Simulation summary

Crystal; System; Theory; Energy relative to the ferromagnetic start [meV per Ni atom]
2H-CsNiF3; non-spin-polarized; DFT (PBEsol); 1153